First-principles data

r²SCAN run on Heusler Ir2MnGa finished: largest sphere-integrated spin magnetic moment = 3.78 Bohr magnetons